Q: What does r²SCAN give for ScRe$_{4}$N$_{3}$ (space group P$\bar{6}$m2, No. 187)?
A: The unit-cell volume (Z = 1) is 90.48 Å³.

Q: What does LDA give for SnPbSi$_{3}$Ge$_{5}$ (space group P1, No. 1)?
A: The unit-cell volume is 232.1 Å³ and the number of formula units Z is 1.

Q: What does r²SCAN give for BeHgGeSe$_{4}$ (space group I$\bar{4}$, No. 82)?
A: The cell volume is 340.1 Å³ and the number of formula units Z is 2.

Task: estimate the r²SCAN+rVV10 result for In$_{2}$RuI$_{8}$ (space group C2/m, No. 12).
Answer: volume of the conventional unit cell 857.1 Å³, number of formula units Z 2 and volume per atom 38.96 Å³